Crystal  Space group  Theory  Result
intermetallic TiNi2In  Fm-3m, No. 225  HSE06  density of states within about 0.2 eV of the Fermi energy 0.623 states/eV per atom; average band velocity magnitude at E_F 3.697 10⁵ m/s
IrPtAl2  Cmmm  r2SCAN  density of states within about 0.2 eV of the Fermi energy 0.219 states/eV per atom; average band velocity magnitude at E_F 9.724 10⁵ m/s; directionally averaged bare plasma frequency 6.760 eV; (ρλ)_avg over directions 12.14 10⁻¹⁶ Ω m²
intermetallic Ag7Al  Pmmm, No. 47  HSE06  density of states within about 0.2 eV of the Fermi energy 0.227 states/eV per atom
intermetallic Sr2CaAl  P4mm, No. 99  HSE06  density of states within about 0.2 eV of the Fermi energy 0.759 states/eV per atom; average band velocity magnitude at E_F 4.073 10⁵ m/s; arithmetic mean of the Voigt and Reuss shear moduli 13.16 GPa; VRH Young's modulus 32.22 GPa; stiffness matrix element C11 36.13 GPa; stiffness matrix element C12 10.24 GPa